Calculated properties

With DFT (r2SCAN), we obtain for Y8Ge5Sb in I-4 (remark: metallic, and in good metals electrons carry most of the heat) a B/G ratio of 1.68, a longitudinal wave velocity of 4.73 km/s, a shear wave velocity of 2.72 km/s, an average acoustic velocity of 3.03 km/s, a θD of 307 K and a κph,min of 0.66 W/m-K.
Calculations on ScCoSn in Pnma with DFT (r2SCAN) (remark: metallic, and in good metals electrons carry most of the heat) yield a B/G ratio of 1.71, a longitudinal wave velocity of 4.86 km/s, a shear wave velocity of 2.79 km/s, an average acoustic velocity of 3.10 km/s, a θD of 348 K and a κph,min of 0.83 W/m-K.
Calculations on Er3BeCrS7 in P63 with DFT (r2SCAN) yield a B/G ratio of 1.34, a longitudinal wave velocity of 4.57 km/s, a shear wave velocity of 2.79 km/s, an average acoustic velocity of 3.09 km/s, a θD of 341 K and a κph,min of 0.78 W/m-K.
Calculations on Ta4Ru5Al in P4/mmm with DFT (r2SCAN) (remark: metallic, and in good metals electrons carry most of the heat) yield a B/G ratio of 2.75, a longitudinal wave velocity of 5.30 km/s, a shear wave velocity of 2.62 km/s, an average acoustic velocity of 2.94 km/s, a θD of 353 K and a κph,min of 0.95 W/m-K.
Calculations on iron(II) diphosphate in P-1 with r2SCAN+U yield a B/G ratio of 2.15, a longitudinal wave velocity of 6.80 km/s, a shear wave velocity of 3.64 km/s, an average acoustic velocity of 4.07 km/s, a θD of 541 K and a κph,min of 1.6 W/m-K.
Calculations on YNb3S6 in P63/mcm with DFT (r2SCAN) yield a B/G ratio of 1.58, a longitudinal wave velocity of 6.08 km/s, a shear wave velocity of 3.56 km/s, an average acoustic velocity of 3.95 km/s, a θD of 432 K and a κph,min of 0.99 W/m-K.
With DFT (r2SCAN), we obtain for Co3Pt4Cu in P4/mmm (remark: metallic, and in good metals electrons carry most of the heat) a B/G ratio of 2.46, a longitudinal wave velocity of 4.68 km/s, a shear wave velocity of 2.40 km/s, an average acoustic velocity of 2.69 km/s, a θD of 338 K and a κph,min of 0.94 W/m-K.
Calculations on TbCr4Al8 in I4/mmm with DFT (r2SCAN) (remark: metallic, and in good metals electrons carry most of the heat) yield a B/G ratio of 1.13, a longitudinal wave velocity of 6.82 km/s, a shear wave velocity of 4.34 km/s, an average acoustic velocity of 4.77 km/s, a θD of 561 K and a κph,min of 1.3 W/m-K.
Calculations on Ni7Si3 in C2/m with DFT (r2SCAN) (remark: metallic, and in good metals electrons carry most of the heat) yield a B/G ratio of 2.83, a longitudinal wave velocity of 6.42 km/s, a shear wave velocity of 3.15 km/s, an average acoustic velocity of 3.53 km/s, a θD of 479 K and a κph,min of 1.5 W/m-K.
With DFT (r2SCAN), we obtain for CaHf4N6 in Cmcm a B/G ratio of 1.68, a longitudinal wave velocity of 5.93 km/s, a shear wave velocity of 3.42 km/s, an average acoustic velocity of 3.79 km/s, a θD of 485 K and a κph,min of 1.3 W/m-K.
With DFT (r2SCAN), we obtain for SrPdAuAl2 in P4/nmm (remark: metallic, and in good metals electrons carry most of the heat) a B/G ratio of 2.93, a longitudinal wave velocity of 4.12 km/s, a shear wave velocity of 2.00 km/s, an average acoustic velocity of 2.24 km/s, a θD of 244 K and a κph,min of 0.60 W/m-K.
With DFT (r2SCAN), we obtain for Mn4SiAsP2 in Pmm2 (remark: metallic, and in good metals electrons carry most of the heat) a B/G ratio of 1.25, a longitudinal wave velocity of 5.74 km/s, a shear wave velocity of 3.57 km/s, an average acoustic velocity of 3.93 km/s, a θD of 476 K and a κph,min of 1.2 W/m-K.
With DFT (r2SCAN), we obtain for Cr3B4 in Immm (remark: metallic, and in good metals electrons carry most of the heat) a B/G ratio of 1.10, a longitudinal wave velocity of 9.08 km/s, a shear wave velocity of 5.81 km/s, an average acoustic velocity of 6.39 km/s, a θD of 943 K and a κph,min of 2.8 W/m-K.
Calculations on Ag3CrO4Cl in P4/nmm with DFT (r2SCAN) yield a B/G ratio of 7.44, a longitudinal wave velocity of 3.77 km/s, a shear wave velocity of 1.27 km/s, an average acoustic velocity of 1.45 km/s, a θD of 172 K and a κph,min of 0.56 W/m-K.
With DFT (r2SCAN), we obtain for ZrV2P in Cmcm (remark: metallic, and in good metals electrons carry most of the heat) a B/G ratio of 1.60, a longitudinal wave velocity of 7.24 km/s, a shear wave velocity of 4.22 km/s, an average acoustic velocity of 4.69 km/s, a θD of 564 K and a κph,min of 1.4 W/m-K.
With r2SCAN+rVV10, we obtain for Td-NbIrTe4 in Pmn21 (remark: metallic, and in good metals electrons carry most of the heat) a B/G ratio of 1.99, a longitudinal wave velocity of 2.84 km/s, a shear wave velocity of 1.56 km/s, an average acoustic velocity of 1.74 km/s, a θD of 173 K and a κph,min of 0.37 W/m-K.